Simulation summary

cubic strontium fluoride [Fm$\bar{3}$m], (001) in-plane biaxial strain of -3.6%, no out-of-plane cell relaxation; DFT (PBEsol); computed minimum direct energy gap 7.246 eV
MgAl$_{2}$Se$_{2}$S$_{2}$ [R$\bar{3}$m]; r2SCAN+rVV10; mass density 3.62 g/cm^3; cohesive energy E$_{c}$ 4.15 eV atom⁻¹
Mn$_{5}$FeOsIr$_{3}$ [I4$_{1}$md]; DFT (r2SCAN); mass density 13.50 g/cm^3; cohesive energy E$_{c}$ 5.29 eV atom⁻¹; density of states at the Fermi level 0.683 per eV per atom
hcp tin [P6$_{3}$/mmc]; revPBE; density of electronic states g(E) within roughly 0.2 eV on either side of the Fermi level 0.514 states/eV per atom
Al2PSb [P3m1]; PET-MAD-S 1.6+D3(BJ) (machine-learned potential); lowest optical-branch frequency at the BZ center (negative for an imaginary mode) 75.85 cm-1
Hf$_{3}$SnO$_{8}$ [Pmm2], -1% [100] uniaxial strain; DFT (PBE); electron effective mass m* 0.46 m_e
Ba2Ag2Te3 [R-3m]; a fit to the RPA's screening (on r2SCAN's bands); range-separation parameter 1.18 Å⁻¹
Ca$_{5}$Sn$_{2}$As$_{6}$ [Pbam]; DFT (r2SCAN); mass density 4.38 g/cm^3; energy relative to competing phases 10 meV per atom; cohesive energy E$_{c}$ 3.65 eV atom⁻¹
Pd$_{3}$Te$_{2}$ [R32]; DFT (r2SCAN); fraction of incident solar radiation absorbed by a flat surface 41 %; Q$_{LSP}$ (−ε′/ε″) at 633 nm 0.25; optical reflectance for 633 nm light 55 %; T$_{vis}$ (daylight, 10 nm thick film) 29 %
SrMg$_{2}$Hg [Cmcm]; r2SCAN, from the optical spectrum; Drude plasma frequency 4.17 eV
pyrochlore bismuth stannate, +3% biaxial strain parallel to (001); DFT (PBEsol) (remark: doubtful); ΔE vs. the undeformed cell 20.42 meV per atom
Li$_{4}$CoTiO$_{6}$ [P2/m], u: 7.1, double counting: following, kelvin: 600; PBEsol+DMFT at 600 K with U = 7.1 eV; minimum of the magnetic-ion character at the VBM and at the CBM (DMFT, 0 if gapless or if the gap is set by a wide band) 74 %
Ni$_{3}$GeP$_{2}$ [Cmc2$_{1}$]; DFT (r2SCAN); computed bandgap 0.00 eV
Sr$_{2}$FeRuO$_{6}$ [I4/m]; r2SCAN+U; largest local moment 3.95 μ_B; magnetisation μ$_{0M}$ 0.00 T; energy change from FM to the most stable non-FM ordering -60 meV per magnetic atom
MgZn$_{2}$S$_{3}$ [I$\bar{4}$m2]; HSE06@PBE; computed minimum direct energy gap 3.652 eV
ordered MoAs$_{0.5}$Sb$_{0.5}$ [P$\bar{6}$m2]; DFT (PBEsol); bulk modulus B 178 GPa
SrIr$_{2}$ [Fd$\bar{3}$m]; DFT (r2SCAN); density of electronic states g(E) within roughly 0.2 eV on either side of the Fermi level 0.948 states/eV per atom; ħω_p (directional average) 3.454 eV; (ρλ)_avg over directions 13.22 10⁻¹⁶ Ω m²
hexagonal Na3Sb [P63/mmc]; HSE06@PBE; computed minimum direct energy gap 1.019 eV [measured: band gap 1.1 eV (α)]
VTiSi4 [F222]; PET-OMat-S (machine-learned potential); shear modulus (VRH average) 119.8 GPa; VRH-averaged elastic modulus E 286.5 GPa; ν$_{H}$ 0.196; longitudinal sound speed in the polycrystalline material 8.545 km s⁻¹; transverse sound velocity v$_{t}$ of the polycrystalline aggregate 5.253 km s⁻¹; θ$_{D}$ from elastic constants 725.5 K
ZrNiBe$_{2}$ [R$\bar{3}$m]; DFT (r2SCAN); net spin moment 0.09 μ_B/atom
B2 AlIr [Pm$\bar{3}$m]; PET-OMAD-S (machine-learned potential); bulk modulus B 227 GPa
Mg2NbRhH4 [P4/mmm]; DFT (PBEsol); mean atomic volume 9.8 Å^3/atom
Li$_{2}$Ag$_{5}$F$_{12}$ [P$\bar{1}$]; DFT (r2SCAN); mass density 5.28 g/cm^3; energy relative to competing phases 56 meV per atom; cohesive energy E$_{c}$ 3.14 eV atom⁻¹
AuPdRbCl4 [P-1]; DFT (r2SCAN); mass density 4.09 g/cm^3; energy relative to competing phases 66 meV per atom; cohesive energy E$_{c}$ 2.92 eV atom⁻¹
Sr$_{4}$CaPtCd$_{2}$ [Fmmm]; DFT (r2SCAN); largest local moment 0.07 μ_B; magnetisation μ$_{0M}$ 0.00 T; magnitude of the spin polarization at the Fermi level 2 %; energy change from FM to the most stable non-FM ordering 10 meV per magnetic atom
Y$_{3}$Ni$_{2}$RhGa$_{3}$ [P$\bar{6}$2m], non-spin-polarized; DFT (r2SCAN); mass density 7.08 g/cm^3; cohesive energy E$_{c}$ 4.66 eV atom⁻¹; density of states at the Fermi level 0.817 per eV per atom
palladium antimonide [Pm$\bar{3}$m]; DFT (r2SCAN); mass density 9.72 g/cm^3; energy relative to competing phases 251 meV per atom; cohesive energy E$_{c}$ 3.50 eV atom⁻¹; density of states at the Fermi level 0.41 per eV per atom [measured: PdSb (sudburyite, P63/mmc): density 9.37 g/cm³]
zinc selenide [F$\bar{4}$3m], lattice parameters set to ZnS values; PBEsol+D3(BJ); orientationally averaged effective hole mass (harmonic average) 0.236 m_e [measured: unstrained ZnSe (zincblende, F-43m): hole mass 0.6 m_e]
iron tetrafluoride [R$\bar{3}$]; DFT (PBE); computed lowest direct bandgap 1.39 eV
Al2Cu [P-3m1], Sn substituting for Al, under +2% of biaxial strain in the (0001) plane ({111} on the underlying cubic axes), 1 in 18; PET-OMAD-S (machine-learned potential); energy of substitution 0.54 eV
ScPd$_{2}$H$_{2}$ [I4/mmm]; a learned potential, on a structure that the potential relaxed and DFT didn't; MLIP-relaxed volume (no DFT relaxation) 10.62 Å^3/atom; formation energy from a machine-learning potential on its own relaxed structure without DFT relaxation -0.296 eV atom⁻¹; ML-potential decomposition energy (negative if stable, structure relaxed by the potential and not by DFT) 361 meV per atom
NiPd [I4$_{1}$/amd]; DFT (r2SCAN); mass density 10.61 g/cm^3; energy relative to competing phases 59 meV per atom; cohesive energy E$_{c}$ 4.33 eV atom⁻¹; density of states at the Fermi level 1.21 per eV per atom